DFT results

* Zn2Mg2S3Te (space group Cm): PBEsol unit-cell volume 366.7 Å³, number of formula units Z 2
* alpha-bismuth ferrite: r2SCAN unit-cell volume (hexagonal axes, Z = 6) 373.5 Å³
* pyrite-type palladium diselenide: PBEsol unit-cell volume 232.7 Å³, number of atoms in the cell 12, volume per atom 19.39 Å³
* SnGaIn4 (space group C2/m): r2SCAN unit-cell volume 636.0 Å³, number of atoms in the cell 24
* Hg6MgTe7 (space group R3m): r2SCAN unit-cell volume (hexagonal axes) 1483 Å³, number of atoms in the cell 42
* LiGeSe (space group R-3m): r2SCAN unit-cell volume (hexagonal axes) 404.6 Å³, number of formula units Z 6
* K2PtS2 (space group Immm): PBEsol unit-cell volume (10 atoms) 236.1 Å³
* La4CoSi (space group P-1): r2SCAN unit-cell volume 352.4 Å³, number of formula units Z 2
* SnGe (space group Pmma): PBE unit-cell volume 119.9 Å³, number of formula units Z 2
* BiCo2Sc5 (space group P4/mmm): r²SCAN+rVV10 unit-cell volume (16 atoms) 314.6 Å³
* Zr2B2S (space group P6_3/mmc): r²SCAN+rVV10 unit-cell volume (Z = 2) 130.8 Å³
* Ni2Pt5Co2Pd (space group P2/m): PBEsol unit-cell volume (Z = 1) 133.1 Å³
* aluminum monoselenide (space group P6_3/mmc): LDA unit-cell volume (Z = 2) 79.73 Å³
* MoSnSe4 (space group P2/m): rev-vdW-DF2 unit-cell volume (6 atoms) 140.9 Å³
* C11H11NO5Zn (space group P-1): r²SCAN+rVV10 unit-cell volume (58 atoms) 571.9 Å³, volume per atom 9.860 Å³
* Sr2TiBiO6 (space group Fm-3m): PBEsol unit-cell volume (40 atoms) 553.8 Å³
* CuAgAuPd (space group I-4m2): r2SCAN unit-cell volume (8 atoms) 122.5 Å³, volume per atom 15.32 Å³
* YLa7Se12 (space group C2): PBEsol unit-cell volume (Z = 2) 1329 Å³, volume per atom 33.23 Å³
* CsCl-type AgLi: PET-OMAD-S (machine-learned potential) unit-cell volume (Z = 1) 29.99 Å³
* Bi2Te3-type indium(III) telluride: optB88-vdW unit-cell volume (hexagonal axes) 484.6 Å³, number of formula units Z 3
* Fe3PdPt2 (space group P3m1): HSE06 unit-cell volume 84.89 Å³, number of formula units Z 1
* Zn6Se3TeS2 (space group P2): PBEsol unit-cell volume 239.5 Å³, number of atoms in the cell 12, volume per atom 19.96 Å³
* Fe2As2O7 (space group C2/m): HSE06 (remark: doubtful: it relaxed to a cell whose proportions differ from the given one's by over 8%) unit-cell volume (22 atoms) 269.0 Å³, volume per atom 12.23 Å³
* C9H12O5 (space group P-1): r²SCAN+rVV10 unit-cell volume 421.7 Å³, number of atoms in the cell 52